Simulation summary

Bi$_4$ZnAg$_3$Ba$_2$ (space group P$\bar{4}$m2) by r²SCAN+rVV10 => energy above the hull (EAH) 33 meV/atom, atomization energy per atom 3.05 eV atom⁻¹, electronic density of states at the Fermi level N(E$_F$) 0.15 per eV per atom, unrenormalised electronic heat capacity coefficient 3.6 mJ/(mol K²), crystal density 8.68 g/cm^3, formation energy with SOC -0.451 eV atom⁻¹